Q: What does WC give for SrMgPF (space group P4/nmm)?
A: The cell volume V (8 atoms) is 155.4 Å³.